Calculated properties

## Ta2NiPd3Au2 (space group C222)
BEEF-vdW results
volume of the conventional unit cell: 255.2 Å³
number of formula units Z: 2

## U2N2S (space group P-3m1)
r2SCAN results
volume of the conventional unit cell: 84.85 Å³
number of formula units Z: 1

## SiSeS (space group P2/m)
r2SCAN results
unit cell volume: 115.0 Å³
number of atoms in the cell: 6

## RaSrPd2O6 (space group P3m1)
PBEsol0 results
unit cell volume (Z = 1): 145.6 Å³

## Y2PdIn (space group Fm-3m)
PBEsol results
unit cell volume (Z = 4): 373.6 Å³
volume per atom: 23.35 Å³

## LiAlSn3 (space group P-4m2)
r²SCAN+rVV10 results
unit cell volume: 135.8 Å³
number of formula units Z: 1

## TaW2MoP4 (space group Amm2)
PBEsol results
volume of the conventional unit cell: 232.0 Å³
number of formula units Z: 2
volume per atom: 14.50 Å³

## Ta8Ru3In (space group P4/mmm)
PBEsol results
cell volume: 202.4 Å³
number of formula units Z: 1

## 1T-TiSe2
r²SCAN+D3(BJ) results
cell volume: 65.36 Å³
number of formula units Z: 1

## α′-CoFe
r²SCAN+rVV10 results
conventional cell volume (Z = 1): 22.64 Å³
volume per atom: 11.32 Å³

## BaAc2Mn2O7 (space group I4/mmm)
r²SCAN+U results
cell volume: 337.0 Å³
number of formula units Z: 2
volume per atom: 14.04 Å³

## Ru2O2BrF3 (space group C2)
r²SCAN+rVV10 results
unit-cell volume: 239.6 Å³
number of formula units Z: 2

## Sr3STe2 (space group P-3m1)
r2SCAN results
volume of the conventional unit cell: 204.9 Å³
number of atoms in the cell: 6

## Cs7BaPd4I24 (space group Fmm2)
HSEsol results
unit cell volume (144 atoms): 5733 Å³

## Zr5Sc3Fe2Co6 (space group C2)
PBEsol results
remark: doubtful: it relaxed to a cell whose proportions differ from the given one's by over 8%
unit cell volume: 484.7 Å³
number of atoms in the cell: 32

## CrRuIrGa (space group R3m)
PBEsol results
unit-cell volume (hexagonal axes): 159.0 Å³
number of atoms in the cell: 12

## ZrPt2Si3 (space group I4/mmm)
optPBE-vdW results
cell volume (24 atoms): 405.0 Å³

## Be3CdO4 (space group Amm2)
MACE-MPA-0 (machine-learned potential) results
unit cell volume: 157.2 Å³
number of atoms in the cell: 16

## Pb2Sn2Se2STe (space group Cm)
PBEsol results
unit cell volume: 443.7 Å³
number of atoms in the cell: 16
volume per atom: 27.73 Å³

## Sc2GaAlO6 (space group R3)
PBE results
volume of the conventional unit cell (hexagonal axes): 318.3 Å³
number of formula units Z: 3

## CuAu-ordered Ga0.5Al0.5As (space group P-4m2)
r²SCAN+rVV10 results
unit cell volume (4 atoms): 90.48 Å³

## Mg5ScPd3Zn3 (space group Imm2)
HISS results
unit-cell volume: 408.9 Å³
number of formula units Z: 2
volume per atom: 17.04 Å³

## ScAgSSe (space group R3m)
PET-MAD-S 1.6 (machine-learned potential) results
volume of the conventional unit cell (hexagonal axes): 268.7 Å³
number of formula units Z: 3

## MgZrAuPd (space group F-43m)
WC results
cell volume (16 atoms): 284.1 Å³